At the first-order quasi-harmonic phonons in HSE06 (with r2SCAN's k-mesh correction) level, CuAu-ordered Ga<sub>2</sub>AsP shows a HSE06-calculated bulk modulus in the Reuss approximation at T = 300 K of 77.6 GPa, a coefficient of linear thermal expansion α<sub>L</sub> at 300 K, averaged over directions (HSE06 hybrid functional) of 5.5 ×10⁻⁶ K⁻¹, a Grüneisen γ (300 K, HSE06) of 0.75, a specific heat at constant pressure at 300 K calculated with HSE06 of 90.4 J/(mol K), a HSE06 thermal pressure coefficient at 300 K of 1.29 MPa/K and a vibrationally corrected HSE06 volume V at T = 300 K of 21.76 Å³/atom. Experimentally, GaP0.5As0.5 (alloy, F-43m) has a linear thermal expansion coefficient of 5.91 10⁻⁶/K (lattice constant measurements).

According to first-order quasi-harmonic phonons in HSE06 (with r2SCAN's k-mesh correction), ZnGaAlO<sub>4</sub> (space group #74) has a HSE06-calculated bulk modulus in the Reuss approximation at T = 300 K of 195.4 GPa, a coefficient of linear thermal expansion α<sub>L</sub> at 300 K, averaged over directions (HSE06 hybrid functional) of 6.3 ×10⁻⁶ K⁻¹, a Grüneisen γ (300 K, HSE06) of 1.24, a specific heat at constant pressure at 300 K calculated with HSE06 of 126.7 J/(mol K), a HSE06 thermal pressure coefficient at 300 K of 3.70 MPa/K and a vibrationally corrected HSE06 volume V at T = 300 K of 9.99 Å³/atom.